CaIrF6 (calcium iridium fluoride) (space group C2/m, No. 12) was studied in r2SCAN+rVV10, where its exfoliation energy equals 23.1 meV/Å², its exfoliation energy equals 79 meV/atom, its exfoliation energy without relaxing the layer equals 28.5 meV/Å² and its layer ionisation energy equals 7.18 eV. Carbon at the oxygen position in barium dititanate (space group Pnma, No. 62) (site 4c at 0.33 0.25 0.07) was studied in DFT-HSE06 (remark: further charges may be stable), where its transition level above valence band (+4/+3) equals 2.33 eV, its transition level below conduction band (+4/+3) equals 2.21 eV, its transition level above valence band (+3/+2) equals 2.57 eV, its transition level below conduction band (+3/+2) equals 1.97 eV, its transition level above valence band (+2/-1) equals 3.20 eV and its transition level below conduction band (+2/-1) equals 1.33 eV. A neutral hafnium vacancy (site 2 of 4) in Hf4ZrSe8Te2 (space group P3m1, No. 156) (45-atom cell) was studied in v2-sregTM, where its density of states within about 0.4 eV of the Fermi level equals 0.160 states/eV per atom. Within GLLB-SC, tin monoxide (space group Cmce, No. 64) (at 4 GPa) is found to have a hole mass (harmonic mean over directions) of 0.851 m_e. Within DFT-r2SCAN, FeCoGe4 (space group I4/mcm) is found to have a mean Bader basin volume (Fe) of 11.7 Å³, a mean Bader basin volume (Co) of 11.6 Å³ and a mean Bader basin volume (Ge) of 15.7 Å³. Within DFT-r2SCAN, the Sr-Sc-Mg-Sn compound Sr2ScMg3Sn4 (space group P-4m2, No. 115) is found to have an absorption of a small sphere in water (400 to 700 nm) of 14 μm²/μm³ and an absorption of a small sphere in water (700 to 1350 nm) of 8.0 μm²/μm³. Within HSE06+SOC, electrons as charge carriers in W-Al compound WAl5 (space group P6322, No. 182) is found to have a Seebeck coefficient at 600 K (doping 1e+18 per cm³) of 0 μV/K, a Seebeck coefficient at 600 K (doping 1e+20 per cm³) of -1 μV/K and a Seebeck coefficient at 600 K (doping 1e+21 per cm³) of -3 μV/K. the Sr-Zn-In compound Sr2ZnIn (space group P4/mmm, No. 123) was studied in DFT-r2SCAN, where its states at the Fermi level equals 0.63 per eV per atom. Within r2SCAN+U, LiCoP3O9 (space group P212121, No. 19) is found to have an electrons per atom (filled shells, Co 3d) of 7.2, a band centre from the valence band top (filled shells, Co 3d) of -2.22 eV, an electrons per atom (filled shells, P 3p) of 1.1, a band centre from the valence band top (filled shells, P 3p) of -6.59 eV, an electrons per atom (filled shells, O 2p) of 5.0 and a band centre from the valence band top (filled shells, O 2p) of -3.98 eV. Within r2SCAN+U shifted to the HSE06 gap, LaMnF7 (lanthanum manganese fluoride) (space group P21/c, No. 14) is found to have a refractive index at 589 nm (along b) of 1.61, a refractive index at 589 nm (nearly perpendicular to the ab plane) of 1.62 and a refractive index at 589 nm (at 8° from a) of 1.63. Within DFT-r2SCAN, the Zr-Nb-Al compound ZrNb2Al2 (space group P4/mbm, No. 127) is found to have a resistivity times mean free path along worst axis of 27.2 ×10⁻¹⁶ Ω m². Within DFT-r2SCAN, La3Ga2Al (space group P4/mmm) is found to have an electrons per atom (filled shells, Ga 4p) of 1.9, a band centre from the Fermi level (filled shells, Ga 4p) of -1.41 eV, an electrons per atom (filled shells, Al 3p) of 1.9 and a band centre from the Fermi level (filled shells, Al 3p) of -1.43 eV. Within DFT-r2SCAN, the Mn-Rh-Ga compound MnRh4Ga3 (space group R-3m, No. 166) is found to have an elastic constant (C11) of 334 GPa, an elastic constant (C12) of 147 GPa, an elastic constant (C13) of 134 GPa, an elastic constant (C33) of 350 GPa, an elastic constant (C44) of 89.1 GPa and an elastic constant (C14) of -8.0 GPa. NaMo3Tc3Te3Se5 (space group P1, No. 1) was studied in DFT-HSE06, where its computed band gap equals 1.12 eV. the La-Hf-Fe compound LaHf2Fe9 (space group R-3m, No. 166) was studied in DFT-r2SCAN, where its mean Bader basin volume (La) equals 19.5 Å³, its mean Bader basin volume (Hf) equals 14.8 Å³ and its mean Bader basin volume (Fe) equals 14.4 Å³. Within DFT-HSE06, NaLiTcO4 (space group Cmcm) is found to have a sizes of the largest moments within atomic spheres (Tc) of 0.43 μB and a sizes of the largest moments within atomic spheres (O) of 0.10 μB.